Simulation summary

Ba4Cu6F19 [I23]; r2SCAN+U; N(EF): 0.24 per eV per atom
La4CoPd [C2/c]; r2SCAN; N(EF): 1.09 per eV per atom
Ca2Pd4AuSb3 [P-4m2]; r2SCAN; N(EF): 0.50 per eV per atom
LaCo2Ga3 [Cmcm]; r2SCAN; N(EF): 0.31 per eV per atom
Ca4NTe2 [I4/mmm]; r2SCAN+rVV10; N(EF): 0.46 per eV per atom
Mn2FeSnN [P4/mmm]; r2SCAN; N(EF): 0.35 per eV per atom
Pd2AgZn3 [P4/mmm]; r2SCAN; N(EF): 0.29 per eV per atom
MgPd3B [P4/mbm]; r2SCAN; N(EF): 0.37 per eV per atom
Sc5Cu4In [P4/mmm]; r2SCAN; N(EF): 0.66 per eV per atom
Tl3Au2Br7 [I4/mmm]; r2SCAN+rVV10; N(EF): 0.12 per eV per atom
CaScAu4Ga2 [R-3m]; r2SCAN; N(EF): 0.38 per eV per atom
Ti2Ta4W [P-1]; r2SCAN; N(EF): 1.11 per eV per atom
TaMoNi14 [P4/mmm]; r2SCAN; N(EF): 0.99 per eV per atom
Ba2PdCu3Sb4 [P-4m2]; r2SCAN; N(EF): 0.39 per eV per atom
HfMo5 [Cmmm]; r2SCAN; N(EF): 0.55 per eV per atom
KEuGeSe4 [P21/m]; r2SCAN+rVV10; N(EF): 0.58 per eV per atom
MgZrMo [P4/nmm]; r2SCAN; N(EF): 0.77 per eV per atom
Mn4ZnSnC2 [P-6m2]; r2SCAN; N(EF): 0.35 per eV per atom
Hf2FeSb [P21/m]; r2SCAN; N(EF): 0.51 per eV per atom
Na4UHf3S8 [R-3m]; r2SCAN; N(EF): 0.24 per eV per atom
BaMg3Cu [Pm-3m]; r2SCAN; N(EF): 0.33 per eV per atom
Y2Ir3ZnGe4 [P-4m2]; r2SCAN; N(EF): 0.46 per eV per atom
BaInSn3 [Cmcm]; r2SCAN; N(EF): 0.38 per eV per atom
LaMgAg4Zn2 [R-3m]; r2SCAN; N(EF): 0.56 per eV per atom